Hf₄FeSi in P4/mcc; r²SCAN; mass density 11.97 g/cm³; energy above the convex hull of competing phases 84 meV per atom; cohesive energy of the solid 6.17 eV atom⁻¹; electronic density of states at the Fermi level N(E_F) 0.56 per eV per atom
amorphous Si72Y28 oxynitride with 23% N; r2SCAN+rVV10 (remark: a learned potential made the glass); ρ 3.43 g/cm³
Co₅Ga in Cmmm; GGA-PBEsol; mass density 9.344 g/cm³; mean NN distance 2.425 Å; unit cell dimension a 3.522 Å; lattice parameter b 10.51 Å; c-axis length 3.499 Å; Co-site bond distance averaged over the first neighbor shell 2.564 Å
FeP₂ in I4/mcm; GGA-PBEsol; mass density 5.639 g/cm³; mean NN distance 2.297 Å; unit cell dimension a 5.236 Å; c-axis length 5.061 Å; average distance from the P site to its 15 nearest neighbors 2.714 Å; vs experimental value: FeP2 (Pnnm): density = 5.12 g/cm³ (X-ray)
Cd₃Hg₃S₄Se₂ in P1, 2/2 SL; r²SCAN; mass density 6.299 g/cm³; mean NN distance 2.573 Å; unit cell dimension a 7.344 Å; lattice parameter b 7.347 Å; c-axis length 14.04 Å; mean bond length at the Hg site for 4-fold coordination 2.604 Å
Ni2Sc2Te5 in C2/m; r2SCAN+rVV10; mass density 6.02 g/cm³; energy above the convex hull of competing phases 122 meV per atom; cohesive energy of the solid 4.19 eV atom⁻¹; electronic density of states at the Fermi level N(E_F) 0.31 per eV per atom
Ba3Sr8Ca3 in C2/m; r²SCAN; mass density 2.59 g/cm³
1T''-VTe₂; r2SCAN+rVV10; mass density 6.53 g/cm³